First-principles data

With r²SCAN+rVV10, we obtain for Sr2Pd2Bi [C2/c] a real part of the relative permittivity at 633 nm of 2.3 and an imaginary part of the relative permittivity at 633 nm of 13.

Calculations on monoclinic Pr₃Si₂O₇Cl₃ [P2₁, No. 4] (calculated at 600 K) with DFT (r2SCAN) yield a median mean free path (MFP) of heat-conducting phonons of 8.7 nm, a median group speed of heat-conducting phonon modes of 2.8 km s⁻¹ and a thermal-conductivity-weighted median phonon lifetime of 3.3 ps.